Calculated properties

Compound  Space group  Theory  Remark  Phonon contribution to the c-axis resistivity at 300 K [μΩ-cm]
CaPdP  P6_3/mmc  DFT (PBEsol)  doubtful  233.0